Simulation summary

S2TeZn3 (I212121, orthorhombic) was studied in Stillinger-Weber (force field), where its unit cell volume equals 512.8 Å³ and its number of atoms in the cell equals 24. C2LaSc (Pm, monoclinic) was studied in r²SCAN+rVV10, where its unit cell volume equals 140.5 Å³ and its number of formula units Z equals 2.